## Na₃NiO₄ [Pmn2₁]
r2SCAN+U results
conventional cell volume: 205.6 Å³
number of atoms in the cell: 16

## NiIr₃ [Pm-3m]
r2SCAN results
conventional cell volume (Z = 1): 54.10 Å³

## Ti₃Sn [P4/mmm]
r2SCAN results
conventional cell volume: 71.71 Å³
number of formula units Z: 1

## Na₃Y₃PaS₈ [R-3m]
r2SCAN results
conventional cell volume (hexagonal axes, Z = 3): 1104 Å³

## MgAl₂S₄ [Fd-3m]
LDA results
conventional cell volume (Z = 8): 1036 Å³

## V₅Pd [Cmmm]
MACE-MPA-0 (machine-learned potential) results
conventional cell volume (12 atoms): 163.2 Å³
volume per atom: 13.60 Å³

## Sc₄Pt₃Zn [P4/mmm]
PET-OMat-S (machine-learned potential) results
conventional cell volume (8 atoms): 145.6 Å³

## Mg₄As₂Te [R-3m]
r2SCAN results
conventional cell volume (hexagonal axes, 21 atoms): 573.1 Å³